When CoFeY₂Ge₄ (Amm2) is calculated with r²SCAN, the density is 6.74 g/cm^3.
When the (112̄0) surface plane of LaSi₂ (P6/mmm) is calculated with r²SCAN, the workfunction is 3.51 eV.
We ran r2SCAN+rVV10 on V₂EuO₂F₈ (P1̄) and found that its first-neighbor distance r(V–O) is 1.55 angstrom, its first-neighbor distance r(V–F) is 1.83 angstrom and its first-neighbor distance r(Eu–F) is 2.37 angstrom.
We ran r2SCAN+rVV10 on zircon-type YAsO4 (I41/amd) and found that its density is 4.85 g/cm^3, its energy above the lowest-energy combination of other phases is 8 meV/atom and its cohesive energy E_c is 5.81 eV atom⁻¹. In the lab, it shows a density of 4.85 g/cm³ (chernovite (zircon type)).
When the (110) surface plane of Rh₄HfY₃ (P4/mmm) (top layer Rh4HfY3, then Rh4HfY3) is calculated with r²SCAN, the surface relaxation Δz of the outer Y atoms (relative to the slab center, outward positive) is 0.21 angstrom and the surface relaxation Δz of the outer Hf atoms (relative to the slab center, outward positive) is -0.22 angstrom.
When Ba4Si3O10 (I4/mmm) is calculated with r²SCAN, the formation energy is -2.80 eV atom⁻¹.
When AuCoF₅ (C2/c) is calculated with r2SCAN+U, the electron effective mass m_e* along the b direction is 3.1 m_0 and the conduction-band effective mass at 3° from the a axis is 5.7 m_0.
When CuPd₃Hf₂ (P4mm) is calculated with r²SCAN, the average QTAIM atomic volume of Hf is 13.0 Å^3, the average QTAIM atomic volume of Pd is 19.2 Å^3 and the average QTAIM atomic volume of Cu is 14.7 Å^3.
We ran r²SCAN on Bi₂Sr₆O₁₁ (P1) (remark: signs depend on the cell's orientation) and found that its piezoelectric coefficient d31 is 0.2 pC/N, its piezoelectric coefficient d32 is 0.0 pC/N, its piezoelectric coefficient d33 is -0.2 pC/N, its piezoelectric coefficient d34 is -0.3 pC/N, its piezoelectric coefficient d35 is 1.1 pC/N and its piezoelectric coefficient d36 is -0.3 pC/N.
When OsBaRb₂O₄ (I4̄) is calculated with r²SCAN, the Bader partial charge averaged over Rb sites is 0.82 e, the Bader partial charge averaged over Ba sites is 1.60 e, the Bader partial charge averaged over Os sites is 1.58 e and the Bader partial charge averaged over O sites is -1.20 e.
When glassy AlSiZrOx (Al:Si:Zr = 59:26:15) is calculated with r2SCAN+rVV10 (remark: a learned potential made the glass; this method failed its lab check; its conductivities tend to be low), the Allen-Feldman thermal conductivity at 100 K is 0.468 W/m·K, the Allen-Feldman thermal conductivity at 150 K is 0.704 W/m·K, the Allen-Feldman thermal conductivity at 200 K is 0.881 W/m·K, the Allen-Feldman thermal conductivity at 250 K is 1.01 W/m·K, the Allen-Feldman thermal conductivity at 400 K is 1.23 W/m·K and the Allen-Feldman thermal conductivity at 500 K is 1.31 W/m·K.
We ran r2SCAN+rVV10 on the hexagonal LaGa₂(101̄2)/chalcopyrite-type ZnSnSb₂(110) interface (remark: this method failed a lab check: work of separation) and found that its work of separation W_sep is 1.74 J/m2.
We ran MS-B86bl on AlGaCo₄Ti₂ (I4̄m2) and found that its electronic density of states near the Fermi level (within about 0.4 eV) is 0.362 states/eV per atom, its spin polarization ratio near the Fermi energy is 65.69 % and its maximum local spin moment is 0.806 Bohr magnetons.
We ran r2SCAN+rVV10 on 2H-GaS and found that its elastic shear modulus is 22.0 GPa, its Young's modulus E is 54.8 GPa, its Poisson's ratio (μ) is 0.24, its density is 3.93 g/cm^3, its K is 27.1 GPa and its universal elastic anisotropy index is 4.2. When it is measured, the density is 3.75 g/cm³ (hexagonal) and the bulk modulus is 37 GPa.
We ran r2SCAN + spin-orbit coupling on Mn₃VZr₂ (P6₃/mmc) and found that its μ_orb of V (spins ∥ a) is -0.025 Bohr magnetons.
We ran r2SCAN+rVV10 on CsSbS₆ (P2₁/c) and found that its average QTAIM atomic volume of Cs is 38.3 Å^3, its average QTAIM atomic volume of Sb is 25.4 Å^3 and its average QTAIM atomic volume of S is 27.4 Å^3.
We ran r²SCAN on Al₃CuCo₂ (P4/mmm) and found that its Drude plasma energy ħΩ_p is 4.18 eV, its v_F,rms is 5.83 ×10⁵ m/s, its ρ_0λ product is 17.1 ×10⁻¹⁶ Ω m², its minimum plasma frequency is 4.02 eV, its maximum plasma frequency is 4.26 eV and its resistivity–mean free path product along the best axis is 16.5 ×10⁻¹⁶ Ω m².
When Y3Co3Al (Cmcm) is calculated with r²SCAN, the volume scaling exponent of the magnetic moment is 1.82 and the K is 80.1 GPa.
We ran r2SCAN+rVV10 on Y₆As₂PTe₃ (C2/m) and found that its reflectivity for light of wavelength 450 nm is 29 %, its reflectivity for light of wavelength 550 nm is 26 %, its reflectivity for light of wavelength 633 nm is 24 % and its reflectivity for light of wavelength 650 nm is 23 %.
When Cl migration by the vacancy mechanism in Al2O3 (θ-phase, on O's site, paired with a vacancy of O, charge +3) is calculated with CCSD(T) embedded in RPA+ (remark: r2SCAN's value in the smaller cell, where this and the later corrections are taken, differs from the larger cell's by 0.23 eV; this method missed its lab check), the E_m along [0 1 0] is 2.46 eV.
When positive charge carriers (holes) in NaC₃H₂O₃N₃·H₂O (P1̄) is calculated with r2SCAN + spin-orbit coupling (remark: The holes are so heavy that they may hop rather than move in bands, which the calculation assumes), the Seebeck coefficient at 600 K and a carrier concentration of 1e+18 cm⁻³ is 837 μV/K, the Seebeck coefficient at 600 K and a carrier concentration of 1e+19 cm⁻³ is 639 μV/K, the Seebeck coefficient at 600 K and a carrier concentration of 1e+20 cm⁻³ is 441 μV/K and the Seebeck coefficient at 600 K and a carrier concentration of 1e+21 cm⁻³ is 242 μV/K.
We ran r2SCAN+U on V₂NiTe₂O₁₀ (P1̄) (at a temperature of 600 K) and found that its upper cut-off frequency enclosing 50% of the integrated spectral thermal conductivity κ(ω) is 64 cm-1 and its upper cut-off frequency enclosing 90% of the integrated spectral thermal conductivity κ(ω) is 355 cm-1.
When the (110) surface of Cs2GeSe3 (C2/m) is calculated with r²SCAN (remark: perhaps lowered by a distortion), the surface energy σ is 0.16 J/m2.
When Tl₂PdBr₆ (Fm3̄m) is calculated with BLYP, the CBM effective mass is 0.47 m_0.